Calculated properties

- In-Ga-Sn compound In2Ga2Sn (C2/m): DFT (r2SCAN) plasma energy 8.64 eV, r.m.s. Fermi speed 12.8 ×10⁵ m/s, figure of merit ρ_0λ 8.95 ×10⁻¹⁶ Ω m², ω_p,min 7.45 eV, max. plasma freq. 9.50 eV, resistivity scaling figure of merit ρλ for the best axis 7.58 ×10⁻¹⁶ Ω m²